Simulation summary

PET-MAD-S 1.6+D3(BJ) (machine-learned potential) gives rhombohedral In8P3As5 (R3m, no. 160) a volume of the conventional unit cell (hexagonal axes) of 1294 Å³ and a number of atoms in the cell of 48.
LDA gives cubic K2NaSb (F-43m, no. 216) a volume of the unit cell of 487.6 Å³ and a number of formula units Z of 4.
SevenNet-0 (machine-learned potential) predicts that orthorhombic AgLiO (Cmme, no. 67) has a unit-cell volume (Z = 4) of 185.2 Å³.
GGA-PBEsol gives tetragonal In2Sc3Ga2As7 (I4mm, no. 107) a conventional cell volume of 577.2 Å³, a number of formula units Z of 2 and a volume per atom of 20.61 Å³.
r²SCAN predicts that cubic perovskite PbHfO3 has a unit cell volume (Z = 1) of 69.86 Å³.
r²SCAN predicts that monoclinic La2BN3 (P21/c, no. 14) has a conventional cell volume (Z = 4) of 348.7 Å³.
PET-OMat-S+D3(BJ) (machine-learned potential) gives monoclinic Sn3S5Se (Cm, no. 8) a conventional cell volume (Z = 2) of 421.4 Å³.
SevenNet-l3i5 (machine-learned potential) gives rhombohedral Li2TaNbO6 (R3, no. 146) a volume of the conventional unit cell (hexagonal axes) of 330.5 Å³ and a number of atoms in the cell of 30.
GGA-PBEsol predicts that trigonal MgZnMo2As4 (P-3m1, no. 164) has a unit cell volume (8 atoms) of 139.3 Å³ and a volume per atom of 17.41 Å³.
r²SCAN+D3(BJ)-ATM predicts that rhombohedral double perovskite Ba2BiTaO6 has a unit cell volume (hexagonal axes) of 470.1 Å³ and a number of formula units Z of 3.
vdW-DF-cx gives tetragonal Ta3Ru (P4/mmm, no. 123) a unit cell volume of 66.38 Å³ and a number of atoms in the cell of 4.
r²SCAN gives rhombohedral In4AlAsSb4 (R-3m, no. 166) a volume of the unit cell (hexagonal axes) of 786.8 Å³ and a number of formula units Z of 3.
r²SCAN gives tetragonal Li3TlTe2Se (P4/mmm, no. 123) a unit cell volume (7 atoms) of 201.4 Å³.
r²SCAN gives orthorhombic Ir2TaSi (Cmcm, no. 63) a cell volume V of 235.2 Å³ and a number of formula units Z of 4.
GGA-PBEsol predicts that CdLa2PbO6 (R3) has a unit cell volume (hexagonal axes, 30 atoms) of 455.6 Å³.
r²SCAN predicts that tetragonal Y2NiMg (P4/mmm, no. 123) has a volume of the conventional unit cell of 93.85 Å³ and a number of formula units Z of 1.